Ag15In4Sb [P4/mmm] by r2SCAN -> Ag-4d N(EF) per eV per Ag atom 0.044, In-5s N(EF) per eV per In atom 0.098, In-5p N(EF) per eV per In atom 0.51, Sb-5s N(EF) per eV per Sb atom 0.046, Sb-5p N(EF) per eV per Sb atom 0.59